First-principles data

compound & symmetry & functional & result \\
\hline
K2TeS2 & Cmc21 & PET-OMat-S (machine-learned potential) & unit cell volume (Z = 4) 612.3 Å³ \\
wurtzite cadmium telluride & - & PBEsol & cell volume V (Z = 2) 136.9 Å³ \\